First-principles data

| compound | space group | method | volume per atom [A^3/atom] |
|---|---|---|---|
| RuPdAs$_6$ | Pn$\bar{3}$ | r²SCAN+rVV10 | 19.4 |
| GdFe$_{15}$InSi$_{15}$O$_{48}$ | P1 | HSEsol | 11.0 |
| Sc5Zr | Cm | r²SCAN | 24.6 |
| Sr$_2$IrCoSi$_2$ | P$\bar{4}$m2 | LDA | 21.8 |